First-principles data

With r2SCAN+D4, we obtain for PHF2 (Pnma) a cell volume V of 251.0 Å³ and a number of atoms in the cell of 16.